DFT results

Formula	Space group	Theory	Result
KLiSe	P4/nmm	PET-OMat-S (machine-learned potential)	unit-cell volume 149.6 Å³; number of atoms in the cell 6
ZnF2	P3121	PET-OMat-S (machine-learned potential)	unit-cell volume 165.9 Å³; number of formula units Z 3; volume per atom 18.43 Å³
ordered Ge0.125Si0.875	R3m	PET-OMAD-S (machine-learned potential)	unit-cell volume (hexagonal axes) 487.6 Å³; number of atoms in the cell 24; volume per atom 20.32 Å³
Re3Pt	P63/mmc	r2SCAN	unit-cell volume 117.5 Å³; number of formula units Z 2